CoNi$_2$Sb$_6$ in P$\bar{3}$1m by r²SCAN -> ρλ figure of merit along the worst transport axis 41.9 ×10⁻¹⁶ Ω m²
Y$_3$RhCu$_2$ in P$\bar{3}$m1 by r²SCAN -> ρλ figure of merit along the worst transport axis 11.5 ×10⁻¹⁶ Ω m²
GdCo2In in Pmma by r²SCAN -> ρλ figure of merit along the worst transport axis 57.7 ×10⁻¹⁶ Ω m²
Ta$_2$V$_4$C$_3$As$_3$ in C2/c by r²SCAN -> ρλ figure of merit along the worst transport axis 28.1 ×10⁻¹⁶ Ω m²
CaFeIrSi$_2$ in I$\bar{4}$m2 by r²SCAN -> ρλ figure of merit along the worst transport axis 47.4 ×10⁻¹⁶ Ω m²
KMn$_8$O$_{16}$ in P$\bar{1}$ by r²SCAN+U -> ρλ figure of merit along the worst transport axis 613 ×10⁻¹⁶ Ω m², current spin polarization 100 %
Na$_4$Ce$_3$PaSe$_8$ in R$\bar{3}$m by r²SCAN+rVV10 -> ρλ figure of merit along the worst transport axis 122 ×10⁻¹⁶ Ω m², current spin polarization 99 %
Ti$_2$Mn$_2$Ir$_2$ZnAl in P$\bar{4}$m2 by r²SCAN -> ρλ figure of merit along the worst transport axis 47.8 ×10⁻¹⁶ Ω m²